{"formula": "γ-KNO3", "case": "(11-20)-oriented surface, terminated by O over KNO, from the bulk band edges", "xc": "HSE", "surface ionization potential (IP) [eV]": 7.56}
{"formula": "LaTaON2", "sg": "Fmmm, No. 69", "xc": "HSE06+SOC", "thermopower of the undoped material at 900 K assuming DOS-proportional scattering [uV/K]": -794}
{"formula": "La2CuGe3", "sg": "P-6m2, No. 187", "xc": "r²SCAN", "density ρ [g/cc]": 6.75, "energy above the convex hull of competing phases [meV atom⁻¹]": 72, "cohesive energy per atom [eV/atom]": 4.65, "density of states at the Fermi energy [per eV per atom]": 0.37}
{"formula": "ZnGa2Te2Se2", "sg": "P1, No. 1", "xc": "r2SCAN and r2SCAN+rVV10", "remark": "signs depend on the cell's orientation", "ionic Pockels tensor component r63^ion [pm/V]": 0.10, "ionic Pockels tensor component r52^ion [pm/V]": 0.23, "ionic Pockels tensor component r41^ion [pm/V]": 0.28, "ionic Pockels tensor component r43^ion [pm/V]": 0.36, "ionic Pockels tensor component r32^ion [pm/V]": 0.17, "ionic Pockels tensor component r22^ion [pm/V]": 0.33}
{"formula": "CsCuS", "sg": "Pnma, No. 62", "xc": "r2SCAN+rVV10", "b-axis electron effective mass [mₑ]": 0.17, "electron effective mass along the a axis [mₑ]": 0.77, "electron effective mass along [001] [mₑ]": 0.88}
{"formula": "CsHB2P2O9", "sg": "P21/c, No. 14", "xc": "r²SCAN", "formation energy from the elements [eV/atom]": -2.38}
{"formula": "V2AlB6", "sg": "P6/mmm", "xc": "r²SCAN", "mean Bader effective charge Q_B of V [e]": 1.30, "mean Bader effective charge Q_B of Al [e]": 2.45, "mean Bader effective charge Q_B of B [e]": -0.84}
{"formula": "amorphous Si69Mg31 oxynitride with 25% N", "xc": "r2SCAN+rVV10", "remark": "a learned potential made the glass", "density ρ [g/cc]": 2.76}
{"formula": "BaSrAuBi", "sg": "F-43m", "xc": "r2SCAN+rVV10", "F_vib(50 K) [meV atom⁻¹]": 9, "F_vib(100 K) [meV atom⁻¹]": -3, "F_vib(200 K) [meV atom⁻¹]": -43, "F_vib(298 K) [meV atom⁻¹]": -95, "F_vib(600 K) [meV atom⁻¹]": -300, "F_vib(1000 K) [meV atom⁻¹]": -633}
{"formula": "La3CuGeS7", "sg": "P63, No. 173", "case": "Zr substituting for La (Zr_{La})", "xc": "HSE", "E(0/1+) - E_VBM [eV]": 2.01, "E_CBM - E(0/1+) [eV]": 0.70, "E(3−/0) - E_VBM [eV]": 2.48, "E_CBM - E(3−/0) [eV]": 0.23}
{"formula": "Ba2Pd2Ag15", "sg": "R-3m, No. 166", "xc": "r²SCAN", "number of 5p electrons per barium atom in filled states": 6.0, "Ba 5p-band center vs. E_F (occupied states) [eV]": -13.84, "number of 4d electrons per palladium atom in filled states": 9.6, "Pd 4d-band center vs. E_F (occupied states) [eV]": -1.99, "number of 4d electrons per silver atom in filled states": 9.9, "Ag 4d-band center vs. E_F (occupied states) [eV]": -4.80}
{"formula": "CsScCl3", "sg": "P63/mmc, No. 194", "xc": "r2SCAN+rVV10", "net magnetization [μ_B/atom]": 0.04}